crystal & space group & case & functional & remark & result \\
\hline
protactinium uranium oxide (PaUO$_{4}$) & P4/mmm, tetragonal & - & r2SCAN+U & - & energy above the hull (EAH) 0.0 meV atom⁻¹; Fermi-level density of states 0.14 per eV per atom; unrenormalized Sommerfeld coefficient γ$_{0}$ 2.04 mJ/(mol K²); crystallographic density D$_{x}$ 10.76 g/cm³; N(E$_{F}$) with SOC 0.19 per eV per atom \\
barium gallium bismuth oxide (Ba$_{2}$GaBiO) & P2$_{1}$/m, monoclinic & - & r2SCAN+rVV10 & - & isochoric heat capacity C$_{V}$ at T = 50 K 61.0 J/(mol K); isochoric heat capacity C$_{V}$ at T = 100 K 92.0 J/(mol K); isochoric heat capacity C$_{V}$ at T = 200 K 111.5 J/(mol K); isochoric heat capacity C$_{V}$ at T = 298 K 118.0 J/(mol K); isochoric heat capacity C$_{V}$ at T = 600 K 123.0 J/(mol K); isochoric heat capacity C$_{V}$ at T = 1000 K 124.0 J/(mol K) \\
SbBO3 & Cc & - & r2SCAN+rVV10 & - & isochoric heat capacity C$_{V}$ at T = 50 K 21.0 J/(mol K); isochoric heat capacity C$_{V}$ at T = 100 K 41.0 J/(mol K); isochoric heat capacity C$_{V}$ at T = 200 K 66.0 J/(mol K); isochoric heat capacity C$_{V}$ at T = 298 K 82.0 J/(mol K); isochoric heat capacity C$_{V}$ at T = 600 K 106.5 J/(mol K); isochoric heat capacity C$_{V}$ at T = 1000 K 117.0 J/(mol K) \\
Ti$_{4}$SiC$_{2}$ & Cmcm, orthorhombic & - & DFT-r2SCAN & - & energy above the hull (EAH) 47 meV atom⁻¹; cohesion energy 6.40 eV atom⁻¹; Fermi-level density of states 0.43 per eV per atom; unrenormalized Sommerfeld coefficient γ$_{0}$ 7.07 mJ/(mol K²); crystallographic density D$_{x}$ 4.55 g/cm³ \\
intermetallic TiPt$_{9}$In$_{2}$ & P4/mmm, tetragonal & - & DFT-r2SCAN & - & energy above the hull (EAH) 0.0 meV atom⁻¹; cohesion energy 5.68 eV atom⁻¹; Fermi-level density of states 0.58 per eV per atom; unrenormalized Sommerfeld coefficient γ$_{0}$ 16.6 mJ/(mol K²); crystallographic density D$_{x}$ 17.82 g/cm³; ΔE$_{f}$ with SOC -0.600 eV atom⁻¹ \\
intermetallic ZrTiCo$_{2}$ & Fm$\bar{3}$m, cubic & (111) in-plane biaxial strain of -2.4% & PBEsol+DMFT & - & γ 19.248 mJ/(mol K²) \\
strontium vanadium oxide (SrV$_{4}$O$_{9}$) & P4/n, tetragonal & - & r2SCAN+U & - & isochoric heat capacity C$_{V}$ at T = 50 K 36 J/(mol K); isochoric heat capacity C$_{V}$ at T = 100 K 104 J/(mol K); isochoric heat capacity C$_{V}$ at T = 200 K 202 J/(mol K); isochoric heat capacity C$_{V}$ at T = 298 K 255 J/(mol K); isochoric heat capacity C$_{V}$ at T = 600 K 316 J/(mol K); isochoric heat capacity C$_{V}$ at T = 1000 K 336 J/(mol K) \\
copper telluride (Cu$_{15}$Te$_{8}$) & P3m1, trigonal & element: Cu & r2SCAN+rVV10, harmonic & - & r2SCAN ratio of the top to the bottom of the first phonon gap (1 if gapless) 1; ZPVE (r²SCAN) 22.4 meV atom⁻¹; r2SCAN vibrational entropy at 298 K 959 J/(mol K); mean vibration frequency of copper atoms with the r²SCAN meta-GGA 124 1/cm; copper mean force constant ⟨F⟩ calculated with r2SCAN 68 N/m; 1D u$_{rms}$(Cu) at 0 K (r2SCAN) 0.0526 angstrom \\
FeCo2In2Ga2 & Fmmm & - & PBEsol+DMFT & - & γ 26.215 mJ/(mol K²) \\
intermetallic La$_{2}$Cu$_{5}$Al$_{12}$ & R$\bar{3}$m, rhombohedral & - & DFT-r2SCAN & - & energy above the hull (EAH) 77 meV atom⁻¹; cohesion energy 4.02 eV atom⁻¹; Fermi-level density of states 0.39 per eV per atom; unrenormalized Sommerfeld coefficient γ$_{0}$ 17.3 mJ/(mol K²); crystallographic density D$_{x}$ 4.84 g/cm³ \\
intermetallic TiWCo$_{9}$Cu & R3m, rhombohedral & - & PBEsol+DMFT & - & γ 97.76 mJ/(mol K²) \\
intermetallic Ti$_{3}$Pd$_{2}$Sn$_{3}$ & P$\bar{6}$2m, hexagonal & - & DFT-r2SCAN & - & energy above the hull (EAH) 110 meV atom⁻¹; cohesion energy 4.46 eV atom⁻¹; Fermi-level density of states 0.51 per eV per atom; unrenormalized Sommerfeld coefficient γ$_{0}$ 9.60 mJ/(mol K²); crystallographic density D$_{x}$ 8.06 g/cm³; ΔE$_{f}$ with SOC -0.457 eV atom⁻¹ \\
intermetallic PdZnIn & Cmcm, orthorhombic & - & DFT-r2SCAN & - & energy above the hull (EAH) 28 meV atom⁻¹; cohesion energy 3.10 eV atom⁻¹; Fermi-level density of states 0.27 per eV per atom; unrenormalized Sommerfeld coefficient γ$_{0}$ 1.92 mJ/(mol K²); crystallographic density D$_{x}$ 9.20 g/cm³ \\
a-C:H (41 at.% H, 1.643 g/cc) & - & - & r2SCAN+rVV10 & a learned potential made the glass & vibrational entropy at 300 K 0.723 k_B per atom; ZPVE 223 meV atom⁻¹ \\
bismuth manganese oxide (Bi$_{12}$MnO$_{20}$) & C2, monoclinic & - & r2SCAN+U & - & phonon entropy S$_{ph}$(50 K) 145 J/(mol K); phonon entropy S$_{ph}$(100 K) 356 J/(mol K); phonon entropy S$_{ph}$(200 K) 700 J/(mol K); phonon entropy S$_{ph}$(298 K) 957 J/(mol K); phonon entropy S$_{ph}$(600 K) 1478 J/(mol K); phonon entropy S$_{ph}$(1000 K) 1888 J/(mol K) \\
NiSbO$_{2}$ & R$\bar{3}$m, rhombohedral & - & r2SCAN+U & - & energy above the hull (EAH) 285 meV atom⁻¹; Fermi-level density of states 0.20 per eV per atom; unrenormalized Sommerfeld coefficient γ$_{0}$ 1.88 mJ/(mol K²); crystallographic density D$_{x}$ 6.80 g/cm³; ΔE$_{f}$ with SOC -0.976 eV atom⁻¹ \\